Simulation summary

| Crystal | Space group | Functional | Result |
|---|---|---|---|
| IIn3Te3 | Pnma | r²SCAN+rVV10 | ⟨V_Bader⟩(In) 25.1 Å^3; ⟨V_Bader⟩(Te) 43.5 Å^3; ⟨V_Bader⟩(I) 49.1 Å^3 |
| Ti6Ge2As | P-62m | r²SCAN | ⟨V_Bader⟩(Ti) 12.3 Å^3; ⟨V_Bader⟩(Ge) 24.2 Å^3; ⟨V_Bader⟩(As) 22.9 Å^3 |
| Ga2In3Y2 | Cmmm | r²SCAN | ⟨V_Bader⟩(Y) 17.4 Å^3; ⟨V_Bader⟩(In) 28.4 Å^3; ⟨V_Bader⟩(Ga) 23.4 Å^3 |
| steedeite (BH2Mn2NaO11Si3) | - | r²SCAN+U | ⟨V_Bader⟩(Na) 8.4 Å^3; ⟨V_Bader⟩(Mn) 10.3 Å^3; ⟨V_Bader⟩(H) 1.8 Å^3; ⟨V_Bader⟩(Si) 2.8 Å^3; ⟨V_Bader⟩(B) 1.2 Å^3; ⟨V_Bader⟩(O) 15.4 Å^3 |
| Cu2O24P6SbV3 | P1 | r²SCAN+U | ⟨V_Bader⟩(Cu) 12.4 Å^3; ⟨V_Bader⟩(V) 7.6 Å^3; ⟨V_Bader⟩(Sb) 8.3 Å^3; ⟨V_Bader⟩(P) 2.8 Å^3; ⟨V_Bader⟩(O) 15.3 Å^3 |
| BO3Y | Cmcm | r²SCAN | ⟨V_Bader⟩(Y) 12.6 Å^3; ⟨V_Bader⟩(B) 1.7 Å^3; ⟨V_Bader⟩(O) 15.7 Å^3 |
| CuNi5 | Cmmm | r²SCAN | ⟨V_Bader⟩(Ni) 10.7 Å^3; ⟨V_Bader⟩(Cu) 10.5 Å^3 |
| La2BiO5 | C2 | r²SCAN | ⟨V_Bader⟩(La) 19.7 Å^3; ⟨V_Bader⟩(Bi) 19.3 Å^3; ⟨V_Bader⟩(O) 15.3 Å^3 |
| AgCa2O6Te | P1 | r²SCAN | ⟨V_Bader⟩(Ag) 15.6 Å^3; ⟨V_Bader⟩(Ca) 12.2 Å^3; ⟨V_Bader⟩(Te) 8.7 Å^3; ⟨V_Bader⟩(O) 14.0 Å^3 |
| ZnCoIrO6 | P-31c | r²SCAN+U | ⟨V_Bader⟩(Zn) 8.8 Å^3; ⟨V_Bader⟩(Co) 6.9 Å^3; ⟨V_Bader⟩(Ir) 10.2 Å^3; ⟨V_Bader⟩(O) 10.9 Å^3 |
| ZrTaMnRu | P4mm | r²SCAN | ⟨V_Bader⟩(Zr) 13.3 Å^3; ⟨V_Bader⟩(Ta) 14.5 Å^3; ⟨V_Bader⟩(Mn) 15.5 Å^3; ⟨V_Bader⟩(Ru) 19.8 Å^3 |
| Cl9In2Nb3 | C2/m | r²SCAN | ⟨V_Bader⟩(In) 32.8 Å^3; ⟨V_Bader⟩(Nb) 13.8 Å^3; ⟨V_Bader⟩(Cl) 28.3 Å^3 |
| O5RuSr2Zn | Cmc2_1 | r²SCAN | ⟨V_Bader⟩(Sr) 15.6 Å^3; ⟨V_Bader⟩(Zn) 10.4 Å^3; ⟨V_Bader⟩(Ru) 11.7 Å^3; ⟨V_Bader⟩(O) 12.9 Å^3 |
| Zn2NiTeO6 | C2/c | r²SCAN+U | ⟨V_Bader⟩(Zn) 9.7 Å^3; ⟨V_Bader⟩(Ni) 8.5 Å^3; ⟨V_Bader⟩(Te) 8.6 Å^3; ⟨V_Bader⟩(O) 12.0 Å^3 |
| Bi2ClLaO4 | P4/mmm | r²SCAN | ⟨V_Bader⟩(La) 17.5 Å^3; ⟨V_Bader⟩(Bi) 20.5 Å^3; ⟨V_Bader⟩(O) 13.8 Å^3; ⟨V_Bader⟩(Cl) 29.6 Å^3 |
| Gd2O6Ru | C2/c | r²SCAN | ⟨V_Bader⟩(Gd) 14.2 Å^3; ⟨V_Bader⟩(Ru) 10.4 Å^3; ⟨V_Bader⟩(O) 13.2 Å^3 |
| NaPuGe2Br8 | P-1 | r²SCAN+U | ⟨V_Bader⟩(Na) 9.9 Å^3; ⟨V_Bader⟩(Pu) 21.8 Å^3; ⟨V_Bader⟩(Ge) 19.9 Å^3; ⟨V_Bader⟩(Br) 40.1 Å^3 |
| Ba2AuBi5 | I4mm | r²SCAN+rVV10 | ⟨V_Bader⟩(Ba) 28.2 Å^3; ⟨V_Bader⟩(Au) 32.0 Å^3; ⟨V_Bader⟩(Bi) 36.7 Å^3 |
| InTe5Y6 | C2/m | r²SCAN+rVV10 | ⟨V_Bader⟩(Y) 17.4 Å^3; ⟨V_Bader⟩(In) 41.1 Å^3; ⟨V_Bader⟩(Te) 41.1 Å^3 |
| Cl6GePbTl2 | C2/m | r²SCAN+rVV10 | ⟨V_Bader⟩(Tl) 34.0 Å^3; ⟨V_Bader⟩(Pb) 23.4 Å^3; ⟨V_Bader⟩(Ge) 15.7 Å^3; ⟨V_Bader⟩(Cl) 31.6 Å^3 |
| Ga4NiRu2Sc | R-3m | r²SCAN | ⟨V_Bader⟩(Sc) 11.1 Å^3; ⟨V_Bader⟩(Ni) 11.9 Å^3; ⟨V_Bader⟩(Ru) 19.2 Å^3; ⟨V_Bader⟩(Ga) 13.8 Å^3 |
| Au3CuGe4Y2 | P-4m2 | r²SCAN | ⟨V_Bader⟩(Y) 16.3 Å^3; ⟨V_Bader⟩(Cu) 14.1 Å^3; ⟨V_Bader⟩(Au) 24.3 Å^3; ⟨V_Bader⟩(Ge) 18.2 Å^3 |
| La5Co19 | R-3m | r²SCAN | ⟨V_Bader⟩(La) 19.8 Å^3; ⟨V_Bader⟩(Co) 14.0 Å^3 |
| Si4Ta3Zr2 | P2_1/c | r²SCAN | ⟨V_Bader⟩(Zr) 14.3 Å^3; ⟨V_Bader⟩(Ta) 15.4 Å^3; ⟨V_Bader⟩(Si) 18.4 Å^3 |
| CaIn6Ni | P4/mmm | r²SCAN | ⟨V_Bader⟩(Ca) 16.9 Å^3; ⟨V_Bader⟩(Ni) 16.4 Å^3; ⟨V_Bader⟩(In) 26.8 Å^3 |
| AgCsK2S2 | Pnnm | r²SCAN+rVV10 | ⟨V_Bader⟩(Cs) 36.5 Å^3; ⟨V_Bader⟩(K) 21.7 Å^3; ⟨V_Bader⟩(Ag) 33.3 Å^3; ⟨V_Bader⟩(S) 37.0 Å^3 |
| CuNbTi | P2_1/m | r²SCAN | ⟨V_Bader⟩(Ti) 11.6 Å^3; ⟨V_Bader⟩(Nb) 18.7 Å^3; ⟨V_Bader⟩(Cu) 16.2 Å^3 |
| Mn2O9PuSr3 | P-3m1 | r²SCAN+U | ⟨V_Bader⟩(Sr) 16.2 Å^3; ⟨V_Bader⟩(Mn) 6.7 Å^3; ⟨V_Bader⟩(Pu) 14.7 Å^3; ⟨V_Bader⟩(O) 12.7 Å^3 |
| V2WAl | Ama2 | r²SCAN | ⟨V_Bader⟩(V) 11.9 Å^3; ⟨V_Bader⟩(W) 23.0 Å^3; ⟨V_Bader⟩(Al) 10.1 Å^3 |
| I6KLuRb2 | Fm-3m | r²SCAN+rVV10 | ⟨V_Bader⟩(Rb) 37.5 Å^3; ⟨V_Bader⟩(K) 19.7 Å^3; ⟨V_Bader⟩(Lu) 14.8 Å^3; ⟨V_Bader⟩(I) 59.0 Å^3 |
| claudetite (As2O3) | P2_1/c | r²SCAN+rVV10 | ⟨V_Bader⟩(As) 16.7 Å^3; ⟨V_Bader⟩(O) 14.4 Å^3 |
| Ni4P6Sr | C2/c | r²SCAN | ⟨V_Bader⟩(Sr) 16.4 Å^3; ⟨V_Bader⟩(Ni) 12.2 Å^3; ⟨V_Bader⟩(P) 16.2 Å^3 |